Computed values

MnAlCr4S8 [F-43m] was studied in r2SCAN, where its centre of gravity of the occupied S 3p states with respect to the Fermi energy equals -4.64 eV.